{"formula": "Ge₅AsTe₄", "sg": "I4/mmm", "xc": "r²SCAN+rVV10", "ε_2^inter(0.5 eV)": 17, "ε_2^inter(0.75 eV)": 17, "ε_2^inter(1 eV)": 49, "ε_2^inter(1.25 eV)": 96, "ε_2^inter(1.5 eV)": 82, "ε_2^inter(2 eV)": 37}